BiHfTe (R-3m), sheet, 1 ML / rev-vdW-DF2 / cleaving energy 0.4 J/m^2
Ag5PuBr12 (C2/m) / r2SCAN+rVV10 / NN Ag–Br separation 2.57 Å / NN Pu–Br separation 2.78 Å
SrCa3Zn2 (P4mm) / DFT (r2SCAN) / width of the photon-energy range with hyperbolic dispersion 0.00 eV / average interband dielectric loss factor ε″ over the 800–2500 nm band 25
Cu2MoS4 (P-42m) / r2SCAN+rVV10 shifted to the HSE06 gap / theoretical E_onset − Eg 0.52 eV / E_onset (direct absorption, α = 10/μm) 2.68 eV / direct contribution to the absorption coefficient at 589 nm 0.00 per μm / photovoltaic efficiency limit of a 0.5 μm film from direct optical transitions 11.6 %
AuZn₅ (Cmmm) / AM05 / electronic DOS in a window of about ±0.2 eV centered on the Fermi energy 0.266 states/eV per atom
InK₃S₆Y₂ (C2/m) / r2SCAN+rVV10 / E_form -1.8 eV per atom
MoP2O6(P2O7) (P212121) / DFT (r2SCAN) / mean Bader effective charge QB of Mo 2.99 e / mean Bader effective charge QB of P 3.86 e / mean Bader effective charge QB of O -1.42 e
As₂K₃S₈Y (C2/c) / r2SCAN+rVV10 / K 3p orbital occupancy per atom 6.0 / band center ε_3p − E_VBM of occupied K states -12.87 eV / Y 4d orbital occupancy per atom 1.7 / As 4s orbital occupancy per atom 1.4 / band center ε_4s − E_VBM of occupied As states -12.93 eV / As 4p orbital occupancy per atom 2.7
inverse spinel O₄SnZn₂ (Imma), tin vacancy / r2SCAN with HSE06 band edges (remark: further charges may be stable) / unpaired electron count at charge +1 1 / unpaired electron count at charge 0 2 / unpaired electron count at charge -2 2 / unpaired electron count at charge -3 1 / unpaired electron count at charge -4 0.00
MnTcO3 (R32) / hybrid DFT (HSE06) / largest atomic magnetic moment 4.13 μB / magnetization 0.00 T / energy advantage of parallel spin alignment over the best alternative arrangement -158 meV per magnetic atom
Nb3AlB4 (Pmmm) / DFT (r2SCAN) / mean atomic volume 11 Å³/atom
N (Immm), at 3 GPa / rev-vdW-DF2 (remark: doubtful: two programs disagree under rev-vdW-DF2) / average electron effective mass 1.46 mₑ
Al₅P₃Sb₂ (R3m) / r2SCAN+D3(BJ) / average electron effective mass 0.35 mₑ
F₆FrW (C2/c) / r2SCAN+U / energy above the ground-state hull 0.0 meV per atom / density ρ 5.40 g cm⁻³
Cu₂GeO₃ (Imm2) / HSE06+SOC / intrinsic thermopower at 900 K -644 μV/K
MgO₄Sc₂ (Fd-3m) / DFT-PBEsol / highest zone-center phonon frequency of the computed cell 619.3 cm-1
Pr21Fe8C12Bi7 (Fm-3m) / DFT (r2SCAN) / density of electronic states at εF 0.42 per eV per atom
Cd₂P₄SiSn (I-4) / DFT (r2SCAN) / specific heat at constant volume at 298 K 0.354 kJ/(kg K)
CuGaS₄Sn (I-4) / DFT (r2SCAN) / mn* parallel to the (001) plane 0.23 mₑ / electron effective mass along c 0.31 mₑ
B3 AlSb / HSE06+SOC / intrinsic thermopower at 900 K -126 μV/K
CdI₂ (P-3m1), sheet, 1 ML / HSE03 / E_vac − E_CBM 3.6 eV
hexagonal molybdenum disulfide (0001)/perovskite potassium magnesium hydride (110) interface / r2SCAN+rVV10 with HSE06 band edges / hole barrier from MoS₂ into KMgH₃ 0.296 eV / electron barrier from KMgH₃ into MoS₂ -1.87 eV
AlAs₄Ga₂In (Pm), uniaxial strain ∥ [100]: -1.5% / PBE0@PBE / theoretical bandgap 1.7 eV
MoNiPd (Pmmn) / DFT (r2SCAN) / mean atomic volume 13 Å³/atom